## LuZrCo$_{2}$ in Fm-3m
DFT-r2SCAN results
E$_{AFM}$ − E$_{FM}$ at the same geometry: 74.1 meV per magnetic atom
change in ferromagnetic stabilization energy per 1% increase in volume: -0.45 meV per magnetic atom
(V_↑↑ − V_↑↓)/V_↑↓: -0.18 %
ratio of magnetic moment magnitudes, parallel to antiparallel spin order: 1.16